DFT results

Formula, Space group, System, Theory, Remark, Result
Co2Cu4Al, "C2/m, no. 12", -, TM, doubtful: it includes the strain energy of another functional's geometry, E_form -0.02 eV atom⁻¹
SrAu3Al2, "Pnma, no. 62", "(001) surface plane, terminated by Sr (out of SrAu) over Au (out of SrAu) and 2 Al", DFT-r2SCAN, -, E_vac − EF 2.91 eV
Sr3HfTi2O9, "P-3m1, no. 164", -, DFT-r2SCAN, -, first-neighbor distance r(Ti–O) 1.94 Å; first-neighbor distance r(Hf–O) 2.05 Å; first-neighbor distance r(Sr–O) 2.76 Å
ordered Mg0.5Zn0.5Te, "Pmn21, no. 31", -, r2SCAN+SOC, -, magnitude of the valence-band spin splitting 0.00 meV; spin splitting of the conduction band 0.00 meV; spin-splitting parameter α of the conduction band 0.08 eV Å
Ba2PdGa3Al4, P-4m2, -, DFT-r2SCAN, -, density of states at the Fermi level 0.46 per eV per atom
ZnIn2SnAs4, "I-42m, no. 121", "V_In^{0} center, In-rich regime", r2SCAN+rVV10, ends as As on In's site beside a vacancy of As, energy of formation with atoms fixed at their unrelaxed positions 4.12 eV
Cs2AgCrI6, Fm-3m, -, r2SCAN+U+rVV10, -, E_form -1.00 eV atom⁻¹
Ba3Hf2ZrO9, "P-3m1, no. 164", -, DFT-r2SCAN, -, first-neighbor distance r(Hf–O) 2.09 Å; first-neighbor distance r(Zr–O) 2.10 Å; first-neighbor distance r(Ba–O) 2.96 Å
BP(110)/CaMg2Bi2(0001) heterostructure, -, -, r2SCAN+rVV10 with HSE06 band edges, -, valence band offset ΔEv (positive if lower in the substrate) -1.25 eV
Ta2N(10-10) on top of hexagonal GaN(10-10), -, -, r2SCAN+rVV10, -, shortest distance across the interface 1.99 Å; interface dipole barrier 0.636 eV
NaHf4Cu2Si4As2Te2Cl, "I4/mmm, no. 139", -, r2SCAN+rVV10, -, weighted surface energy of the Wulff shape 0.42 J m-2; percentage of total facet area from the dominant form in the equilibrium morphology 79 %; flatness of the crystal's equilibrium form 7.46; elongation of the Wulff shape 1; equilibrium morphology sphericity 0.52; ΔEf (5 nm particle) -0.735 eV atom⁻¹
BaPtSn, "P213, no. 198", -, DFT-r2SCAN, -, highest phonon energy ħω_max 25 meV
HgFe2Cl6, "P21/c, no. 14", -, r2SCAN+U+rVV10, -, mean Bader charge on mercury atoms 0.57 e; mean Bader charge on iron atoms 1.50 e; mean Bader charge on chlorine atoms -0.59 e
MgZnS2, P3m1, -, MACE-MPA-0 (machine-learned potential), -, volume per atom 21.7 Å³/atom
Ti6PdGe, "Pm-3, no. 200", -, DFT-r2SCAN, -, R(450 nm) 48 %; R(550 nm) 60 %; R(633 nm) 68 %; R(650 nm) 70 %
RaSi7P10, "P1, no. 1", -, r2SCAN shifted to the HSE06 gap, -, "refractive index (589 nm, nearly ⊥ bc plane) 3.49; refractive index at 589 nm approximately along c* 3.54; refractive index at 589 nm for light polarized at 5° to b 3.61"
F-43m ScAuSn(110) on R-3m RbNdSe2(10-14), -, -, r2SCAN+rVV10 with HSE06 band edges, 4f levels left out, valence band offset ΔEv (positive if lower in the substrate) 2.16 eV; conduction band offset ΔEc (positive if lower in the substrate) -0.19 eV
C12H18CdN2O6, "C2/c, no. 15", -, DFT-HSE06, -, calculated bandgap energy 4.04 eV
Rb2Cu2HfS4, "C222, no. 21", -, DFT-PBEsol, -, lowest optical-branch frequency at the BZ center (negative for an imaginary mode) 52.97 cm-1
TlHg5Cl11, C2/m, electrons, r2SCAN+SOC, -, "S (300 K, doping 1e+18 cm⁻³) -452 μV/K; S (300 K, doping 1e+19 cm⁻³) -258 μV/K; S (300 K, doping 1e+20 cm⁻³) -94 μV/K"
LiBa2GaSe4, "P21/m, no. 11", -, r2SCAN+rVV10 shifted to the HSE06 gap, -, direct absorption edge (α = 1 μm⁻¹) 3.03 eV; calculated excess of the optical onset over the energy gap 0.43 eV; direct absorption edge (α = 10 μm⁻¹) 3.62 eV; direct-transition absorption coefficient α(589 nm) 0.00 per μm; ideal PCE at 0.5 μm absorber thickness (direct transitions only) 3.5 %
MoSTe/PtTe2 heterobilayer, -, -, r2SCAN+rVV10, -, interlayer binding energy per unit area 15.6 meV/Å²; van der Waals gap 3.90 Å; interfacial dipole step ΔV -0.142 eV
MnPd3O8, "R-3m, no. 166", -, DFT-r2SCAN, -, one-dimensional r.m.s. amplitude of vibration of manganese atoms at 0 K 0.036 Å; one-dimensional r.m.s. amplitude of vibration of palladium atoms at 0 K 0.030 Å; one-dimensional r.m.s. amplitude of vibration of oxygen atoms at 0 K 0.051 Å
SrAs2O6, "P-31m, no. 162", Li_Sr center, r2SCAN with HSE06 band edges, -, "zero-phonon line (ZPL) for electron capture at q = 0 4.05 eV; relaxation energy for electron capture in charge state 0 1.32 eV; mean energy of the phonons coupled to electron capture by a center of charge 0 65 meV; S (Huang–Rhys, lower bound) for e⁻ capture at q = 0 20.4; classical electron capture barrier for charge state 0 1.41 eV; vertical emission energy for radiative electron capture by the 0 state 2.73 eV"
Rh2VIn, "Fm-3m, no. 225", -, DFT-r2SCAN, -, bulk modulus B 183 GPa
P63/mmc Zr2N2S(0001) on Fd-3m Ge(111), -, -, r2SCAN+rVV10, -, work of separation 0.82 J m-2; shortest distance across the interface 2.02 Å; interface dipole barrier -0.35 eV
FePdSi, Pnma, -, DFT-r2SCAN, -, highest magnetic moment on any atom 2.32 μB; saturation magnetisation μ_0M_s 0.00 T; magnitude of the spin polarization at the Fermi level 0.00 %; ferromagnetic stabilization energy relative to the lowest competing magnetic order -17 meV per magnetic atom
Ti5Si2As, "I4/mcm, no. 140", -, DFT-r2SCAN, -, interband imaginary permittivity ε″ at 3 eV 13; interband imaginary permittivity ε″ at 5 eV 9.2
vacancy-ordered double perovskite rubidium hexabromostannate, "Fm-3m, no. 225", using the r2SCAN-rVV10 relaxed structure, G0W0@HSE06, -, calculated smallest direct gap 3.73 eV
Ba5Bi2O9(O2), C2, "(001) surface, ending in half a plane of O over Ba, O and 2 O, from the bulk band edges", DFT-r2SCAN, -, conduction band minimum below the vacuum level 1.61 eV
AgAuF6, "P312, no. 149", -, DFT-r2SCAN, signs depend on the cell's orientation, NLO coefficient d22 -401 pm/V
a-ZrO2 with a Ni3Fe overlayer, -, -, r2SCAN with HSE06 band edges, a learned potential made the glass; doubtful, hole Schottky barrier 3.53 eV